| crystal | symmetry | functional | electronic DOS in a window of about ±0.2 eV centered on the Fermi energy [states/eV per atom] | spin polarisation in the vicinity of the Fermi level [%] | largest on-site spin moment [μB] |
|---|---|---|---|---|---|
| rhombohedral ZrNb₃CrN₅ | R3m | TM | 0.425 | -2.63 | 2.479 |
| tetragonal Pt₃Ni₂Au | P4/mmm | LDA | 1.474 | -13.30 | 0.425 |